{"formula": "Ag3CuS2", "sg": "I41/amd", "xc": "DFT (r2SCAN)", "atomization energy per atom [eV/atom]": 3.19}
{"formula": "SnP2S6", "sg": "R3", "xc": "DFT (r2SCAN)", "atomization energy per atom [eV/atom]": 3.43}
{"formula": "Rh2O3", "sg": "R-3c", "xc": "r2SCAN+rVV10", "atomization energy per atom [eV/atom]": 4.97}
{"formula": "1T-TiS2", "sg": "P-3m1", "xc": "DFT (r2SCAN)", "atomization energy per atom [eV/atom]": 5.03, "expt.": "cohesive energy = 4.94 eV per atom (heats of formation)"}
{"formula": "B2 ScCu", "sg": "Pm-3m", "xc": "r2SCAN+rVV10", "atomization energy per atom [eV/atom]": 4.44}